{"compound": "PbMgSe2", "space_group": "R-3m, #166", "method": "rev-vdW-DF2", "density [g/cm³]": 6.48, "energy above competing phases [meV/atom]": 37}
{"compound": "BaMgHg2", "space_group": "P4/mmm, #123", "method": "r²SCAN+rVV10", "density [g/cm³]": 8.78, "energy above competing phases [meV/atom]": 82, "cohesive energy [eV/atom]": 1.78, "states at Fermi level [per eV per atom]": 0.56}
{"compound": "LiSiBO4", "space_group": "I-4", "method": "r2SCAN", "density [g/cm³]": 2.78, "energy above competing phases [meV/atom]": 65, "cohesive energy [eV/atom]": 6.11}
{"compound": "CsSb4O6Cl", "space_group": "P6/mmm, #191", "method": "rev-vdW-DF2", "density [g/cm³]": 4.47, "energy above competing phases [meV/atom]": 69}
{"compound": "SrPbSeS", "space_group": "R3m", "method": "r²SCAN+rVV10", "density [g/cm³]": 5.94, "energy above competing phases [meV/atom]": 45, "cohesive energy [eV/atom]": 4.24}
{"compound": "LuThPt2", "space_group": "P2_1/m, #11", "method": "r2SCAN", "density [g/cm³]": 14.62, "energy above competing phases [meV/atom]": -18, "cohesive energy [eV/atom]": 6.77, "states at Fermi level [per eV per atom]": 0.50}
{"compound": "Y2Fe12Co5", "space_group": "R-3m, #166", "method": "r2SCAN", "density [g/cm³]": 7.40, "energy above competing phases [meV/atom]": 86, "cohesive energy [eV/atom]": 4.67, "states at Fermi level [per eV per atom]": 0.67}
{"compound": "Na3Ir4Ge4", "space_group": "I-43m", "method": "r2SCAN", "density [g/cm³]": 8.79, "cohesive energy [eV/atom]": 4.67, "states at Fermi level [per eV per atom]": 0.49}
{"compound": "Cs2NiVF6", "space_group": "Fm-3m, #225", "method": "r2SCAN", "density [g/cm³]": 5.39, "energy above competing phases [meV/atom]": 143, "cohesive energy [eV/atom]": 4.39}
{"compound": "cadmium metagermanate", "space_group": "R-3c, #167", "observed": "CdGeO3 (diopside type, C2/c): density 5.7 g/cm³ (direct density measurement)", "method": "r2SCAN", "density [g/cm³]": 7.52, "energy above competing phases [meV/atom]": 90, "cohesive energy [eV/atom]": 4.25}
{"compound": "Nb6GaTe", "space_group": "Pm-3, #200", "method": "r2SCAN", "density [g/cm³]": 8.81, "energy above competing phases [meV/atom]": 9, "cohesive energy [eV/atom]": 5.72, "states at Fermi level [per eV per atom]": 1.11}
{"compound": "Pd3Ge", "space_group": "I4/mcm, #140", "method": "r2SCAN", "density [g/cm³]": 10.93, "energy above competing phases [meV/atom]": 21, "cohesive energy [eV/atom]": 4.46, "states at Fermi level [per eV per atom]": 0.15}